DFT results

| compound | space group | functional | remark | net moment [μB/formula unit] |
|---|---|---|---|---|
| actinium zinc silicide Ac$_{3}$Zn$_{2}$Si$_{4}$ | No. 12 | r²SCAN+rVV10 | - | 0.00 |
| intermetallic Ta$_{3}$VPt$_{8}$Ni$_{4}$ | No. 23 | r²SCAN+rVV10 | another spin order may be lower | 1.06 |
| lutetium vanadium oxide LuVO$_{3}$ | No. 221 | PBEsol+U | doubtful | 0.50 |
| Cd2GeO4 | Pnma | r²SCAN+rVV10 | - | 0.00 |
| intermetallic Na$_{6}$Au$_{2}$Zn | No. 166 | r2SCAN | - | 0.00 |
| sodium aluminum sulfide NaAlS$_{2}$ | No. 166 | HSE06 | - | 0.00 |
| D022 VPt$_{3}$ | - | r²SCAN+SOC | other calculations of this phase find no net moment | 1.07 |
| intermetallic FeCo$_{2}$Pt$_{3}$ | No. 12 | WC | another spin order may be lower | 8.04 |
| Ba$_{6}$ZnHf(BO$_{3}$)$_{6}$ | No. 148 | r2SCAN | - | 0.00 |
| Th$_{2}$SeS$_{2}$ | No. 12 | r2SCAN | - | 0.00 |
| iron palladium aluminum boride Fe$_{2}$PdAl$_{2}$B$_{2}$ | No. 65 | r2SCAN | - | 0.00 |
| intermetallic Hf$_{3}$VCo$_{4}$ | No. 123 | PBEsol | another spin order may be lower | 4.02 |
| cesium vanadium bromide CsVBr$_{3}$ | No. 194 | r2SCAN | not the ground state | 3.0 |
| potassium platinum phosphide KPt$_{2}$P | No. 129 | r2SCAN | - | 0.00 |
| intermetallic NiZn$_{3}$ | No. 221 | r2SCAN | - | 0.00 |
| intermetallic MnFeAl$_{2}$ | No. 225 | PBEsol | - | 2.62 |